Computed values

Crystal, Method, Remark, Result
amorphous C₁₀Fe₇₅P₁₅ alloy, r2SCAN, a learned potential made the glass, harmonic specific heat at 500 K 0.496 kJ/(kg K); harmonic specific heat at 600 K 0.504 kJ/(kg K)
a-W₀.₆Si₀.₂N₀.₂, r2SCAN, a learned potential made the glass, harmonic specific heat at 100 K 0.104 kJ/(kg K); harmonic specific heat at 150 K 0.135 kJ/(kg K); harmonic specific heat at 200 K 0.155 kJ/(kg K); harmonic specific heat at 250 K 0.169 kJ/(kg K); harmonic specific heat at 300 K 0.178 kJ/(kg K); harmonic specific heat at 400 K 0.190 kJ/(kg K)
a-Ta₀.₅₄Zr₀.₄₆O₂.₂₇, r²SCAN+rVV10, a learned potential made the glass, harmonic specific heat at 100 K 0.141 kJ/(kg K); harmonic specific heat at 150 K 0.214 kJ/(kg K); harmonic specific heat at 200 K 0.271 kJ/(kg K); harmonic specific heat at 250 K 0.313 kJ/(kg K); harmonic specific heat at 300 K 0.345 kJ/(kg K); harmonic specific heat at 400 K 0.386 kJ/(kg K)
amorphous Si53Y30La17 oxide, r²SCAN+rVV10, a learned potential made the glass, harmonic specific heat at 500 K 0.621 kJ/(kg K); harmonic specific heat at 600 K 0.650 kJ/(kg K)
amorphous Al69Zr16Ti10Hf5 oxide, r²SCAN+rVV10, a learned potential made the glass, harmonic specific heat at 100 K 0.190 kJ/(kg K); harmonic specific heat at 150 K 0.327 kJ/(kg K); harmonic specific heat at 200 K 0.445 kJ/(kg K); harmonic specific heat at 250 K 0.540 kJ/(kg K); harmonic specific heat at 300 K 0.613 kJ/(kg K); harmonic specific heat at 400 K 0.711 kJ/(kg K)